## ordered In$_{0.25}$Ga$_{0.75}$Sb [P$\bar{4}$3m], electron transport
r2SCAN + SOC results
remark: The undoped crystal's own electrons and holes change the coefficient by 10 μV/K or more up to 10¹⁸ per cm³ at 600 K and up to 10¹⁹ at 900 K, and the second set's often at heavier doping and lower temperature too. Those values hang on the gap, and on giving electrons and holes the same relaxation time. r2SCAN can close a real gap
300 K Seebeck coefficient when doped to 1e+18 carriers per cubic centimeter: -67 uV/K
300 K Seebeck coefficient when doped to 1e+19 carriers per cubic centimeter: -81 uV/K
300 K Seebeck coefficient when doped to 1e+20 carriers per cubic centimeter: -71 uV/K

## HfCoRhSn [F$\bar{4}$3m]
DFT-r2SCAN results
plasma frequency ω$_{p}$: 2.23 eV
Fermi velocity v$_{F}$ (rms): 4.52 ×10⁵ m/s
ρ$_{0}$ × λ: 45.0 ×10⁻¹⁶ Ω m²
current spin polarization: 100 %

## CuO [P42/mmc]
DFT-r2SCAN results
mean Bader effective charge Q$_{B}$ of Cu: 1.09 e
mean Bader effective charge Q$_{B}$ of O: -1.09 e

## cubic GaP(100) with a tetragonal PaAs$_{2}$(001) overlayer
r2SCAN+rVV10 results
remark: this method failed a lab check: work of separation
ideal work of separation: 1.38 J m-2

## TiSiC$_{2}$ [P$\bar{4}$m2]
DFT-PBEsol results
Debye temperature derived from elastic moduli: 592.7 K

## m-hafnium oxide, Li interstitial neighboring Zr incorporated on the Hf sublattice
DFT-HSE06 results
remark: some electrons of Zr_Hf–Li_i(0) may be the host's own
total magnetic moment in charge state 0: 1 μB

## Bi$_{2}$SeS$_{2}$ [R$\bar{3}$m]
r2SCAN+rVV10 results
F$_{vib}$ including zero-point energy at 50 K: 23 meV/atom
F$_{vib}$ including zero-point energy at 100 K: 16 meV/atom
F$_{vib}$ including zero-point energy at 200 K: -10 meV/atom
F$_{vib}$ including zero-point energy at 298 K: -47 meV/atom
F$_{vib}$ including zero-point energy at 600 K: -206 meV/atom
F$_{vib}$ including zero-point energy at 1000 K: -476 meV/atom

## RbBe$_{2}$P$_{3}$O$_{10}$ [C2/c], O-site vacancy, site 8f at 0.2 0.12 0.6, in the growth that favours it most
r2SCAN with HSE06 band edges results
remark: further charges may be stable
E$_{f}$(q = +2, E$_{F}$ = E$_{VBM}$): -3.01 eV
E$_{f}$(q = +1, E$_{F}$ = E$_{VBM}$): -0.56 eV
E$_{f}$(q = 0, E$_{F}$ = E$_{VBM}$): 1.64 eV

## ScNbSnC [P$\bar{6}$m2]
DFT-r2SCAN results
formation energy: -0.67 eV per atom

## SrTiO3/KTa0.5Sb0.5O3 on SrTiO3(001)
a dielectric-dependent hybrid + SOC results
band offset VBM(SrTiO$_{3}$) − VBM(KTa$_{0.5}$Sb$_{0.5}$O$_{3}$): 0.915 eV
theoretical bandgap of SrTiO$_{3}$: 3.447 eV
theoretical bandgap of KTa$_{0.5}$Sb$_{0.5}$O$_{3}$: 5.484 eV

## Ti3Nb3Pt2 [R32]
DFT-r2SCAN results
perceptual lightness L*: 86
a* (CIELAB colour): -1
CIELAB b* (+ yellow, − blue): 4
chroma C*: 5

## Sr$_{2}$Pd$_{2}$Al [Fdd2]
DFT-r2SCAN results
electric field gradient V$_{zz}$ at Sr: -7.07 ×10²¹ V/m²
EFG asymmetry (Sr): 0.81
magnitude of e²qQ/h at the Sr site: 52.1 MHz
highest Sr NQR frequency: 8.21 MHz
electric field gradient V$_{zz}$ at Al: -1.89 ×10²¹ V/m²
EFG asymmetry (Al): 0.50

## MgMn$_{4}$Sn$_{6}$ [I$\bar{4}$2m]
DFT-r2SCAN results
electric field gradient V$_{zz}$ at Mg: -0.44 ×10²¹ V/m²
EFG asymmetry (Mg): 0.81
magnitude of e²qQ/h at the Mg site: 2.11 MHz
highest Mg NQR frequency: 0.577 MHz
electric field gradient V$_{zz}$ at Mn: 4.66 ×10²¹ V/m²
EFG asymmetry (Mn): 0.66

## rocksalt magnesium selenide
DFT-r2SCAN results
mean phonon thermal conductivity κ$_{ph}$ at a temperature of 300 K: 12.04 W m-1 K-1
average lattice thermal conductivity of the isotopically pure crystal at 300 K: 12.44 W m-1 K-1

## Ce$_{2}$RhIn$_{8}$ [P4/mmm]
DFT-r2SCAN results
resistivity–mean free path product along the worst axis: 37.3 ×10⁻¹⁶ Ω m²

## Gd$_{4}$Zr$_{3}$O$_{12}$ [P$\bar{1}$]
DFT-r2SCAN results
percent a-axis strain at 1% volumetric strain: 0.27
Δb/b (%) per 1% ΔV/V: 0.29
percentage lattice strain Δc/c at 1% volume dilatation: 0.44